Computed values

La₂AgAl₃ (Fmmm) was studied in DFT (r2SCAN), where its real permittivity ε′ at 633 nm equals -0.20 and its absorptive part ε2 of the complex permittivity for 633 nm light equals 17. Nb3Pd2 (I4/mmm) was studied in DFT (PBEsol), where its density of states within about 0.4 eV of the Fermi energy equals 0.736 states/eV per atom.